DFT results

HSE06 gives Si substituting for Al (site 6 of 6) in Al8As7Sb (Pmm2) (1 in 16) a calculated max. energy gap near E_F of 1.363 eV and a calculated ε(lowest unoccupied) − ε(highest occupied) of 0.000 eV.
r²SCAN shifted to the HSE06 gap predicts that KAcPdO3 (C2/m) has a calculated absorption edge offset above E_g of 1.16 eV, a photon energy at which the direct absorption coefficient reaches 10 μm⁻¹ of 3.38 eV, a direct absorption coefficient at 589 nm of 0.00 per μm and an ideal solar conversion efficiency of a 0.5 micron thick PV cell without phonon-assisted absorption of 3.1 %.
PBEsol+SOC gives MnCo5Pd2 (I4/mmm) a magnetization M of 1.6 μB/atom.
r²SCAN+SOC predicts that AgCu2TaS4 (P-42m) has an intrinsic electrical conductivity in the a direction divided by the relaxation time at 900 K of 3.7e-05 ×10¹⁸ per Ω m s and an intrinsic c-axis conductivity per unit relaxation time (σ_c/τ) at T = 900 K of 4.1e-05 ×10¹⁸ per Ω m s.
r²SCAN+U gives AgFeV2O7 (P-1) a convex hull distance ΔE_hull of 0.0 meV per atom and a theoretical density of 4.42 g/cc.
r2SCAN gives YPd9In2 (P4/mmm) an incompressibility of 151 GPa.
r2SCAN gives TmCoC2 (Amm2) an optical reflectivity R at 450 nm of 39 %, an optical reflectivity R at 550 nm of 34 %, an optical reflectivity R at 633 nm of 39 % and an optical reflectivity R at 650 nm of 39 %.
r²SCAN+rVV10 shifted to the HSE06 gap predicts that CrPSe3 (P-1) has a calculated absorption edge offset above E_g of 0.10 eV, a direct absorption coefficient at 589 nm of 30 per μm and an ideal solar conversion efficiency of a 0.5 micron thick PV cell without phonon-assisted absorption of 23.8 %.
r2SCAN gives Cu3Te2Se (Imm2) a plasma energy ħω_p of 4.85 eV, an rms electron group velocity at E_F of 5.41 ×10⁵ m/s, a ρ_0 × λ of 12.1 ×10⁻¹⁶ Ω m², a lowest free-carrier plasma energy of 4.11 eV, a highest plasma frequency ω_p in any direction of 5.44 eV and a resistivity–mean free path product along the best axis of 9.61 ×10⁻¹⁶ Ω m².
r2SCAN gives Ta4CoC2 (P63/mmc) a cell volume per atom of 14 Å³ per atom.
r²SCAN+rVV10 gives a neutral Se vacancy (Vac(Se)) in Nb3VSe6 (P6322) (Se-rich) an energy of formation of 4.0 eV.
r2SCAN predicts that Mg3Rh2Ga4 (C2/m) has a stiffness matrix element C11 of 157 GPa, a stiffness matrix element C12 of 44.7 GPa, a stiffness matrix element C13 of 64.4 GPa, a stiffness matrix element C22 of 206 GPa, a stiffness matrix element C23 of 97.3 GPa and a stiffness matrix element C33 of 141 GPa.
HSE06+SOC predicts that electrons as charge carriers in lead sulphate (PbSO4) (Pnma) has a Seebeck coefficient S at T = 900 K and doping concentration 1e+18 cm⁻³ of -792 μV/K, a Seebeck coefficient S at T = 900 K and doping concentration 1e+19 cm⁻³ of -594 μV/K, a Seebeck coefficient S at T = 900 K and doping concentration 1e+20 cm⁻³ of -395 μV/K and a Seebeck coefficient S at T = 900 K and doping concentration 1e+21 cm⁻³ of -200 μV/K.
r2SCAN gives Hf2GeAs (P4/mmm) an absorptive part of the interband relative permittivity at 0.5 eV of 13, an absorptive part of the interband relative permittivity at 0.75 eV of 13, an absorptive part of the interband relative permittivity at 1 eV of 8.4, an absorptive part of the interband relative permittivity at 1.25 eV of 7.1, an absorptive part of the interband relative permittivity at 1.5 eV of 9.4 and an absorptive part of the interband relative permittivity at 2 eV of 13.
r2SCAN gives chalcopyrite ZnSiAs2 (I-42d) an average phonon frequency of the Zn atoms of 152 1/cm, an average phonon frequency of the Si atoms of 341 1/cm and an average phonon frequency of the As atoms of 184 1/cm.
r²SCAN+rVV10 gives molybdenum(IV) oxybromide (MoOBr2) (C2/m) a minimum distance from O to its nearest neighbors of 1.884 angstrom and a distance from O to its farthest first-shell neighbor of 1.884 angstrom.